## NbV<sub>3</sub>Te<sub>8</sub> in #8
r2SCAN+rVV10 results
E<sub>hull</sub>: 80 meV/atom
cohesive energy per atom: 3.93 eV per atom
N(E<sub>F</sub>): 0.32 per eV per atom
bare linear specific-heat coefficient γ<sub>b</sub>: 9.0 mJ/(mol K²)
density: 6.49 g/cm³
ΔH<sub>f</sub> (incl. SOC): -0.464 eV per atom

## Ra<sub>4</sub>LuIr<sub>3</sub>O<sub>12</sub> in #166
r²SCAN results
E<sub>hull</sub>: 0.0 meV/atom
cohesive energy per atom: 5.47 eV per atom
N(E<sub>F</sub>): 0.37 per eV per atom
bare linear specific-heat coefficient γ<sub>b</sub>: 17.4 mJ/(mol K²)
density: 10.25 g/cm³
ΔH<sub>f</sub> (incl. SOC): -2.200 eV per atom

## Ag3Au6Al in P21/m
r²SCAN results
E<sub>hull</sub>: 14 meV/atom
cohesive energy per atom: 3.41 eV per atom
N(E<sub>F</sub>): 0.28 per eV per atom
bare linear specific-heat coefficient γ<sub>b</sub>: 6.5 mJ/(mol K²)
density: 14.81 g/cm³
ΔH<sub>f</sub> (incl. SOC): -0.139 eV per atom

## Y4Pd12Cu in Im-3m
r²SCAN results
E<sub>hull</sub>: 29 meV/atom
cohesive energy per atom: 4.89 eV per atom
N(E<sub>F</sub>): 0.27 per eV per atom
bare linear specific-heat coefficient γ<sub>b</sub>: 10.7 mJ/(mol K²)
density: 9.59 g/cm³

## Zr<sub>4</sub>RhAl in #97
r²SCAN results
E<sub>hull</sub>: 36 meV/atom
cohesive energy per atom: 5.76 eV per atom
N(E<sub>F</sub>): 0.80 per eV per atom
bare linear specific-heat coefficient γ<sub>b</sub>: 11.34 mJ/(mol K²)
density: 6.78 g/cm³

## TaNbWMn in #216
r²SCAN results
E<sub>hull</sub>: 113 meV/atom
cohesive energy per atom: 6.38 eV per atom
N(E<sub>F</sub>): 0.42 per eV per atom
bare linear specific-heat coefficient γ<sub>b</sub>: 3.92 mJ/(mol K²)
density: 13.53 g/cm³
ΔH<sub>f</sub> (incl. SOC): 0.024 eV per atom

## CuAuSi<sub>2</sub> in #10
r²SCAN results
E<sub>hull</sub>: 48 meV/atom
cohesive energy per atom: 4.15 eV per atom
N(E<sub>F</sub>): 0.13 per eV per atom
bare linear specific-heat coefficient γ<sub>b</sub>: 1.24 mJ/(mol K²)
density: 7.64 g/cm³
ΔH<sub>f</sub> (incl. SOC): 0.003 eV per atom

## LaMg<sub>4</sub>In<sub>2</sub> in #136
r²SCAN results
E<sub>hull</sub>: 21 meV/atom
cohesive energy per atom: 2.53 eV per atom
N(E<sub>F</sub>): 0.56 per eV per atom
bare linear specific-heat coefficient γ<sub>b</sub>: 9.24 mJ/(mol K²)
density: 4.35 g/cm³

## HfTi<sub>4</sub>Sn in #191
r²SCAN results
E<sub>hull</sub>: 55 meV/atom
cohesive energy per atom: 4.90 eV per atom
N(E<sub>F</sub>): 0.34 per eV per atom
bare linear specific-heat coefficient γ<sub>b</sub>: 4.86 mJ/(mol K²)
density: 7.28 g/cm³
ΔH<sub>f</sub> (incl. SOC): -0.179 eV per atom

## Mn<sub>3</sub>Pd<sub>3</sub>Au<sub>2</sub> in #47
r²SCAN results
E<sub>hull</sub>: 21 meV/atom
cohesive energy per atom: 4.03 eV per atom
N(E<sub>F</sub>): 0.21 per eV per atom
bare linear specific-heat coefficient γ<sub>b</sub>: 3.92 mJ/(mol K²)
density: 11.77 g/cm³
ΔH<sub>f</sub> (incl. SOC): -0.440 eV per atom

## Ca<sub>2</sub>Zn<sub>15</sub>Ga<sub>2</sub> in #166
r²SCAN results
E<sub>hull</sub>: 38 meV/atom
cohesive energy per atom: 1.89 eV per atom
N(E<sub>F</sub>): 0.22 per eV per atom
bare linear specific-heat coefficient γ<sub>b</sub>: 10.1 mJ/(mol K²)
density: 6.56 g/cm³

## HoPdAs in #62
r²SCAN results
E<sub>hull</sub>: 0.0 meV/atom
N(E<sub>F</sub>): 0.014 per eV per atom
bare linear specific-heat coefficient γ<sub>b</sub>: 0.09 mJ/(mol K²)
density: 10.15 g/cm³